When Nb$_2$VB$_6$ (R-3m) is calculated with PBEsol, the density of states within about 0.4 eV of the Fermi level is 0.393 states/eV per atom, the shear modulus (Hill average) is 223.2 GPa, the Young's modulus (Hill average) is 536.0 GPa, the highest zone-centre vibration of the computed cell is 870.1 cm⁻¹, the energy of mixing from NbB2 and VB2 in the P6/mmm structure is 29.16 meV/atom and the Poisson's ratio (Hill average) is 0.201.